Computed values

S₅SeSn₃ (P3m1); r²SCAN+D3(BJ); crystal density 4.806 g/cm3; avg. NN distance rNN 2.631 angstrom; cell length a 3.607 angstrom; c 18.25 angstrom; mean distance d_avg of the 6 nearest atoms from the Sn site 2.637 angstrom
ordered IrAs₀.₅P₁.₅ (P2₁); r²SCAN+rVV10; crystal density 9.70 g/cm3; formation energy with respect to competing phases 14 meV per atom; crystal binding energy relative to isolated atoms 5.57 eV/atom
BaIn₂La₅ (P4/mmm); DFT-PBEsol; crystal density 6.93 g/cm3; formation energy with respect to competing phases 62 meV per atom; total density of states (TDOS) at EF 1.14 per eV per atom
Ga2Mo4O9 (P-3c1); r²SCAN+U; crystal density 6.60 g/cm3; formation energy with respect to competing phases 31 meV per atom